First-principles data

Compound & Space group & Theory & Crystallographic density D$_{x}$ [g/cm³] & Energy relative to competing phases [meV atom⁻¹] & Cohesion energy [eV/atom] & N(E$_{F}$) [per eV per atom] \\
\hline
YFe$_{2}$Co$_{2}$B & Cmmm & DFT (r2SCAN) & 7.06 & 127 & 5.04 & 0.52 \\